Computed values

With DFT (r2SCAN), we obtain for orthorhombic Mo2Pd10CuAg3 (space group Amm2, No. 38) a unit-cell volume of 484.3 Å³ and a number of atoms in the cell of 32.
With DFT (PBEsol), we obtain for orthorhombic BaMg2S3 (space group Immm, No. 71) a unit-cell volume of 270.5 Å³ and a number of formula units Z of 2.
With SevenNet-0 (machine-learned potential), we obtain for L12 TiAl3 (space group Pm-3m, No. 221) a unit-cell volume (4 atoms) of 63.01 Å³.
With r²SCAN+D3(BJ), we obtain for trigonal Mo2SSeTe2 (space group P3m1, No. 156) a unit-cell volume of 132.2 Å³, a number of formula units Z of 1 and a volume per atom of 22.04 Å³.
With DFT (r2SCAN), we obtain for cubic LiGaSi (space group F-43m, No. 216) a unit-cell volume (12 atoms) of 198.0 Å³.
Calculations on BaNiGe3 (space group I4mm) with SOGGA11 yield a unit-cell volume (Z = 2) of 211.3 Å³.
Calculations on tetragonal CrGeVO6 (space group P4_2nm, No. 102) with r²SCAN+U yield a unit-cell volume of 173.7 Å³, a number of formula units Z of 2 and a volume per atom of 9.650 Å³.
With B3LYP, we obtain for monoclinic Ag2MoI4O14 (space group C2/c, No. 15) a unit-cell volume of 1390 Å³ and a number of formula units Z of 4.
Calculations on tetragonal CrAg (space group P4/nmm, No. 129) with DFT (r2SCAN) yield a unit-cell volume of 64.76 Å³ and a number of atoms in the cell of 4.
Calculations on monoclinic HfZrTaSe6 (space group Cm, No. 8) with HSE06+D3(BJ) yield a unit-cell volume (Z = 2) of 402.1 Å³.
Calculations on Y2Co3Ni (space group R-3m) with DFT (r2SCAN) yield a unit-cell volume (hexagonal axes, Z = 3) of 279.0 Å³.
Calculations on SrPd4P2 (space group P42/mnm) with DFT (r2SCAN) yield a unit-cell volume (14 atoms) of 234.6 Å³.
Calculations on Ca2La4Mn2ON (space group I4/mmm) with DFT (PBEsol) yield a unit-cell volume (20 atoms) of 475.5 Å³.
Calculations on tetragonal YZr2N3 (space group I4/mmm, No. 139) with r²SCAN+SOC yield a unit-cell volume (Z = 2) of 153.6 Å³.
With GFN1-xTB (tight binding), we obtain for Nb4S3Se5 (space group P3m1) a unit-cell volume (12 atoms) of 202.5 Å³ and a volume per atom of 16.88 Å³.
Calculations on orthorhombic Ba2CdPBi (space group Cmc2_1, No. 36) with MACE-MPA-0+D3(BJ) (machine-learned potential) yield a unit-cell volume (20 atoms) of 667.6 Å³ and a volume per atom of 33.38 Å³.